compound; space group; functional; mean Bader charge on calcium atoms [e]; mean Bader charge on yttrium atoms [e]; mean Bader charge on gold atoms [e]
CaY3Au2; Pmc21, no. 26; DFT-r2SCAN; 1.31; 1.46; -2.85